Task: estimate the r2SCAN+rVV10 result for trigonal silicon sesquitelluride (space group P-31m) (at a temperature of 600 K).
Answer: median mean free path of heat-carrying phonons 22 nm, κ-weighted median phonon speed 2.0 km s⁻¹ and median lifetime of heat-carrying phonons 9.1 ps

Q: What does r²SCAN give for orthorhombic Cu2CaO3 (space group Pmmn) (at a temperature of 300 K)?
A: The median mean free path of heat-carrying phonons is 17 nm, the κ-weighted median phonon speed is 2.8 km s⁻¹ and the median lifetime of heat-carrying phonons is 6.9 ps.